Computed values

Mn2PtBe2 (#139); the learned potential PET-OMATPES, at its own relaxed structure and not DFT's; mean atomic volume of the MLFF-optimized structure: 10.36 Å³/atom; MLIP formation energy (MLIP-relaxed structures): -0.280 eV/atom; MLIP energy above competing phases (MLIP-relaxed structures): 213 meV atom⁻¹
CaBeO2 (#122); the learned potential PET-MAD, at its own relaxed structure and not DFT's; mean atomic volume of the MLFF-optimized structure: 10.11 Å³/atom; MLIP formation energy (MLIP-relaxed structures): -2.920 eV/atom; MLIP energy above competing phases (MLIP-relaxed structures): 180 meV atom⁻¹